Calculated properties

Q: What does r²SCAN+rVV10 with HSE06 band edges give for Yb(Ag) in tetragonal AgInSe₂ (at the allowed chemical potentials that minimize its formation energy) (remark: further charges may be stable)?
A: The formation energy (EF = Eg/2) is 0.78 eV.